Compound, Symmetry, Method, Remark, Highest zone-center phonon [cm⁻¹]
InCu2PSe4, "I-42m, no. 121", DFT-PBEsol, without LO-TO splitting, 232